With r2SCAN meta-GGA, we obtain for hexagonal Sc5CuIn3 (P63/mcm, hexagonal) (remark: has imaginary modes) a lowest phonon frequency ω_min (imaginary shown as negative) of -72 cm^-1 and a highest lattice vibrational frequency of 258 cm^-1.

With r²SCAN+rVV10, we obtain for trigonal Cr2SbTe6 (P-31m, trigonal) an average volume per atom of 27.7 Å^3/atom.

Calculations on tetragonal LaZnSi (I-4m2, tetragonal) with r2SCAN meta-GGA yield a magnetization M of 0.08 μB/atom.

With r2SCAN meta-GGA, we obtain for tetragonal Y2BeAl2O7 (P-421m, tetragonal) a shear modulus G of 72 GPa and a Young's modulus E of 184 GPa.

Calculations on the Ir(001)–Li3PO4(110) (lithiophosphate structure) interface with r²SCAN+rVV10 (remark: this method failed a lab check: a work of adhesion's change between two substrates) yield an ideal work of separation of 0.72 J/m2, a work of adhesion (lesser of the work of separation and twice the metal surface energy) of 0.72 J/m2 and a Young's contact angle of 143 °.

Calculations on CsRb3Cd4Cl12 (Pm) with r²SCAN+rVV10 yield a donor level depth E_C − E_D (hydrogenic model) of 208.79 meV, an a_B* of a hydrogen-like donor of 5.9 angstrom and a static relative permittivity ε_r screening a point charge of 6.5.

Calculations on hexagonal Hf6PdIn2 (P-62m, hexagonal) with r2SCAN meta-GGA yield an average volume per atom of 21.3 Å^3/atom.

With r2SCAN meta-GGA, we obtain for YPd2GeSi (P4/nmm) an average volume per atom of 17.7 Å^3/atom.

With r2SCAN meta-GGA, we obtain for hexagonal Fe3Al2Ge (P63/mmc, hexagonal) an enthalpy of formation of -0.14 eV per atom.

Calculations on F_Se in monoclinic Cu2GaAlSe2S2 (C2, monoclinic) with HSE06 hybrid DFT yield a (+/-) level relative to the valence band maximum of 1.09 eV and a (+/-) level's depth below the conduction band minimum of 1.08 eV.

With r²SCAN + SOC, we obtain for rhombohedral Sr2IBr3 (R-3m, rhombohedral) a spin splitting of the valence band of 0.00 meV, a valence-band linear Rashba/Dresselhaus spin-splitting coefficient of 0.00 eV Å, a spin splitting Δ_CB of 0.00 meV and a CB spin-splitting coefficient α of 0.00 eV Å.

Calculations on Mn4Fe3Sb3 (Amm2) with r²SCAN+rVV10 yield a calculated bandgap of 0.00 eV.

Calculations on orthorhombic Y3Sc (Imm2, orthorhombic) with r2SCAN meta-GGA (remark: metallic, and in good metals electrons carry most of the heat) yield a ratio of bulk modulus to shear modulus of 1.51, a longitudinal sound velocity of 4.45 km/s, a Debye sound velocity v_D of 2.92 km/s and a minimum lattice thermal conductivity of 0.54 W m-1 K-1.

With r²SCAN+rVV10, we obtain for triclinic C24H24MnN6O8S2 (P-1, triclinic) a ratio of bulk modulus to shear modulus of 2.40, a longitudinal sound velocity of 4.78 km/s, a transverse elastic wave velocity v_t of 2.47 km/s, a Debye sound velocity v_D of 2.77 km/s, a θ_D of 395 K and a minimum lattice thermal conductivity of 1.2 W m-1 K-1.

Calculations on rhombohedral Na2H6GeO6 (R-3, rhombohedral) with AM05 yield a calculated direct gap E_g,dir of 4.448 eV.

With r2SCAN meta-GGA, we obtain for triclinic Mn3Pd2Au4 (P-1, triclinic) a density of states at the Fermi energy of 0.31 per eV per atom.